Simulation summary

## InMn2C (R-3m, #166)
r2SCAN results
volume of the conventional unit cell (hexagonal axes): 154.7 Å³
number of atoms in the cell: 12
volume per atom: 12.89 Å³

## Zr2BBr2 (R-3m, #166)
rev-vdW-DF2 results
volume of the conventional unit cell (hexagonal axes): 314.2 Å³
number of atoms in the cell: 15

## Np (neptunium) (Im-3m, #229)
PBEsol results
volume of the conventional unit cell (2 atoms): 33.76 Å³

## SiSn (Pmna)
r2SCAN results
volume of the conventional unit cell: 212.8 Å³
number of atoms in the cell: 8
volume per atom: 26.60 Å³

## Sn2ZrS5Se (P3m1, #156)
HSE06+D3(BJ) results
volume of the conventional unit cell (Z = 1): 197.0 Å³

## BaRa5 (Cmmm, #65)
r2SCAN results
volume of the conventional unit cell (12 atoms): 857.4 Å³

## AlSc6As2Se3 (C2/m, #12)
r2SCAN results
volume of the conventional unit cell: 500.4 Å³
number of formula units Z: 2

## Al2ZnTe2Se2 (C2, #5)
r2SCAN+rVV10 results
volume of the conventional unit cell (Z = 2): 380.4 Å³

## Cu8Ni (I4/mmm, #139)
GFN1-xTB (tight binding) results
volume of the conventional unit cell: 246.4 Å³
number of formula units Z: 2
volume per atom: 13.69 Å³

## MgTi3O4 (Fm-3m)
r2SCAN+U results
volume of the conventional unit cell (64 atoms): 823.7 Å³

## Zn2MgSe3 (P3m1, #156)
MACE-MPA-0+D3(BJ) (machine-learned potential) results
volume of the conventional unit cell: 287.6 Å³
number of formula units Z: 2

## TmTe (thulium(II) telluride) (P6_3/mmc, #194)
r2SCAN results
volume of the conventional unit cell: 112.5 Å³
number of atoms in the cell: 4
volume per atom: 28.13 Å³

## Al3Cu2Co (C2/m, #12)
HSEsol results
volume of the conventional unit cell: 290.6 Å³
number of formula units Z: 4

## Ta3Se8Br6 (P-1, #2)
r2SCAN+rVV10 results
volume of the conventional unit cell: 954.7 Å³
number of atoms in the cell: 34

## ZnY3N (P4/mmm, #123)
r2SCAN results
volume of the conventional unit cell: 104.7 Å³
number of formula units Z: 1

## InCdMg2Ba (I4mm, #107)
r2SCAN results
volume of the conventional unit cell (Z = 2): 297.3 Å³

## BaZnO2 (barium zinc oxide) (R-3m, #166)
r2SCAN results
volume of the conventional unit cell (hexagonal axes, Z = 3): 267.0 Å³

## Al2TiSi (I-4m2, #119)
TPSS results
volume of the conventional unit cell (Z = 2): 116.8 Å³

## Be7B40C (P1, #1)
r2SCAN results
volume of the conventional unit cell: 352.8 Å³
number of atoms in the cell: 48

## fluorite-type Sn2Pt
PBE results
volume of the conventional unit cell: 281.6 Å³
number of atoms in the cell: 12

## CsBiF6 (caesium hexafluorobismuthate) (R-3, #148)
MACE-MPA-0 (machine-learned potential) results
volume of the conventional unit cell (hexagonal axes, Z = 3): 510.8 Å³

## GaFe2 (P-3m1, #164)
PET-OMat-S (machine-learned potential) results
volume of the conventional unit cell: 37.50 Å³
number of atoms in the cell: 3
volume per atom: 12.50 Å³

## Nb2Se (P4/nmm, #129)
GFN1-xTB (tight binding) results
remark: doubtful: it relaxed to a cell whose proportions differ from the given one's by over 8%
volume of the conventional unit cell: 104.3 Å³
number of formula units Z: 2

## Zn2Sc6O (Fm-3m)
MS0 results
volume of the conventional unit cell (Z = 4): 681.0 Å³